Simulation summary

YTiF6 (Fm-3m) by r2SCAN-L (remark: another spin order may be lower) => magnetic moment per formula unit 1.00 μB
Hf₅Ge₃B (P6₃/mcm) by DFT-r2SCAN => magnetic moment 0.00 μB/formula unit
Pt₇Co₆Fe (C2/m) by DFT (LDA) (remark: another spin order may be lower) => magnetic moment 15.79 μB/formula unit
Ni₁₂Ca₂As₇ (P-6) by DFT-r2SCAN => total spin moment 0.00 μB per formula unit
MoSrF₆ (P312) by mBJ => net magnetic moment 2.0 μB/formula unit
L12 PtFe₃ (Pm-3m) by B3LYP => net magnetic moment 9.58 μB/formula unit
BaCuF6 (R-3m) by MS-PBEl => magnetic moment per formula unit 1.00 μB
Cu₄₉Ni₂Ge₆ (Cm) by DFT-PBEsol => magnetic moment per formula unit 0.00 μB
Fe₄WGe (Imma) by DFT-r2SCAN => total spin moment per formula unit 0.00 μB
B₃O₄Cl (Fdd2) by DFT-PBE => magnetic moment per formula unit 0.00 μB
Sn₂BiNaTe₄ (P4/mmm) by r2SCAN+rVV10 => magnetic moment 0.00 μB/formula unit
VTiSiO₅ (C2/c) by r2SCAN+U => total magnetic moment 0.00 μB per formula unit
AlMg₃Sb₂P (C222₁) by r2SCAN+rVV10 => magnetic moment per formula unit 0.00 μB
perovskite PdLaO₃ by DFT-r2SCAN => net magnetic moment 0.00 μB per formula unit
MnFeNi (Cm) by SCAN => total spin moment per formula unit 0.00 μB
silicon dibromide (SiBr₂) (P-1) by r2SCAN+D4 => net moment 0.00 μB per formula unit